Simulation summary

compound, space group, method, share of electron resistivity from LA and TA phonon scattering (nearest 5%) [%], electron transport relaxation time τ_e [fs], electron mobility along the highest-mobility axis (full matrix elements) [cm²/Vs], magnitude of the Seebeck coefficient at an electron concentration of 10¹⁸ cm⁻³ in that model [μV K⁻¹], n-type density-of-states effective mass from HSE06 bands [m_e], percentage of hole resistivity due to acoustic phonon scattering (rounded to the nearest 5%) [%]
chalcopyrite AgAlTe₂, -, "PBEsol, with HSE06's band energies", 5, 100, 1300, 220, 0.14, 5
zinc-blende MgSe, F-43m, "PBEsol, with HSE06's band energies", 15, 41, 330, 250, 0.21, 25